Computed values

[DFT-r2SCAN] TiNb2Bi (space group Ama2): mass density = 9.69 g/cm^3, crystal binding energy relative to isolated atoms = 5.03 eV/atom, density of states at the Fermi level = 1.19 per eV per atom
[r2SCAN+rVV10] cubic ZrO2 (space group Fm-3m): mass density = 6.25 g/cm^3, crystal binding energy relative to isolated atoms = 7.65 eV/atom; vs observed: density = 5.9 g/cm³ (cubic, stabilised with CaO); ZrO2 (P21/c): cohesive energy = 7.59 eV per atom (atomization enthalpy at 298 K, from measured heats, thermochemical cycle)
[DFT-r2SCAN] KCu4P2 (space group R-3m): mass density = 5.10 g/cm^3, energy relative to competing phases = -9 meV atom⁻¹, crystal binding energy relative to isolated atoms = 3.58 eV/atom, density of states at the Fermi level = 0.23 per eV per atom
[DFT-r2SCAN] GdAuGa (space group Pnma): mass density = 11.17 g/cm^3, crystal binding energy relative to isolated atoms = 4.28 eV/atom, density of states at the Fermi level = 0.47 per eV per atom
[DFT-r2SCAN] tetragonal ZrOS (space group P4/nmm): mass density = 5.60 g/cm^3, energy relative to competing phases = 29 meV atom⁻¹, crystal binding energy relative to isolated atoms = 6.60 eV/atom; vs observed: ZrOS (cubic, P213): density = 4.87 g/cm³
[r2SCAN+rVV10] Cs2AgRhCl6 (space group P4/mmm): mass density = 4.41 g/cm^3, energy relative to competing phases = 43 meV atom⁻¹, crystal binding energy relative to isolated atoms = 3.31 eV/atom, density of states at the Fermi level = 0.25 per eV per atom
[r2SCAN+rVV10] BaMgBiAs (space group I4/mmm): mass density = 6.14 g/cm^3, energy relative to competing phases = 18 meV atom⁻¹, crystal binding energy relative to isolated atoms = 3.42 eV/atom, density of states at the Fermi level = 0.08 per eV per atom
[DFT-r2SCAN] Rh3Tl4Pb2 (space group I4/mcm): mass density = 13.08 g/cm^3, crystal binding energy relative to isolated atoms = 3.42 eV/atom, density of states at the Fermi level = 0.51 per eV per atom
[r2SCAN+rVV10] Ce2BiN2 (space group I4/mmm): mass density = 8.07 g/cm^3, crystal binding energy relative to isolated atoms = 5.67 eV/atom, density of states at the Fermi level = 0.216 per eV per atom
[r2SCAN+U] Sr3CrSbO7 (space group I4mm): mass density = 5.65 g/cm^3, energy relative to competing phases = 22 meV atom⁻¹
[r2SCAN+rVV10] VIBr2 (space group C2/c): mass density = 4.60 g/cm^3, energy relative to competing phases = 25 meV atom⁻¹, crystal binding energy relative to isolated atoms = 3.32 eV/atom, density of states at the Fermi level = 0.18 per eV per atom
[r2SCAN+U] Ni3TeO6 (space group P1): mass density = 6.24 g/cm^3, energy relative to competing phases = 30 meV atom⁻¹
[DFT-PBE] Ca4Eu2Mg3 (space group I4/mcm): mass density = 2.70 g/cm^3, crystal binding energy relative to isolated atoms = 1.81 eV/atom, density of states at the Fermi level = 1.02 per eV per atom
[DFT-r2SCAN] YCuS2 (space group P3m1): mass density = 4.44 g/cm^3, energy relative to competing phases = 5 meV atom⁻¹, crystal binding energy relative to isolated atoms = 5.08 eV/atom
[r2SCAN+rVV10] Mg5Si2Te (space group P4/nmm): mass density = 2.66 g/cm^3, energy relative to competing phases = 32 meV atom⁻¹, crystal binding energy relative to isolated atoms = 3.03 eV/atom
[r2SCAN+U+rVV10] MnCl2 (space group P-1): mass density = 3.12 g/cm^3, energy relative to competing phases = 8 meV atom⁻¹; vs observed: MnCl2 (C19, R-3m): density = 2.977 g/cm³
[r2SCAN+rVV10] wulfenite (PbMoO4): mass density = 6.92 g/cm^3, energy relative to competing phases = -95 meV atom⁻¹, crystal binding energy relative to isolated atoms = 5.42 eV/atom; vs observed: density = 6.78 g/cm³ (wulfenite)
[r2SCAN+rVV10] CaNi2Ge2 (space group I4/mmm): mass density = 6.22 g/cm^3, energy relative to competing phases = -43 meV atom⁻¹, crystal binding energy relative to isolated atoms = 4.60 eV/atom, density of states at the Fermi level = 0.58 per eV per atom
[r2SCAN+rVV10] ilmenite AgSbO3 (space group R-3): mass density = 6.78 g/cm^3, energy relative to competing phases = 21 meV atom⁻¹, crystal binding energy relative to isolated atoms = 4.08 eV/atom
[DFT-r2SCAN] LaFe2H7 (space group Pmma): mass density = 5.34 g/cm^3, energy relative to competing phases = 68 meV atom⁻¹, crystal binding energy relative to isolated atoms = 3.21 eV/atom, density of states at the Fermi level = 0.14 per eV per atom
[DFT-r2SCAN] Be2(BO3)(HF2) (space group R32): mass density = 1.76 g/cm^3, energy relative to competing phases = 81 meV atom⁻¹, crystal binding energy relative to isolated atoms = 5.61 eV/atom
[DFT-r2SCAN] TlSe-type InGaTe2: mass density = 5.90 g/cm^3, energy relative to competing phases = 103 meV atom⁻¹, crystal binding energy relative to isolated atoms = 2.80 eV/atom, density of states at the Fermi level = 0.00 per eV per atom
[DFT-r2SCAN] LiMgCd3P3 (space group Cm): mass density = 4.49 g/cm^3, energy relative to competing phases = 10 meV atom⁻¹, crystal binding energy relative to isolated atoms = 2.52 eV/atom
[r2SCAN+rVV10] Sr2Au3Ga8 (space group I4/mmm): mass density = 8.34 g/cm^3, energy relative to competing phases = 0 meV atom⁻¹, crystal binding energy relative to isolated atoms = 3.55 eV/atom, density of states at the Fermi level = 0.30 per eV per atom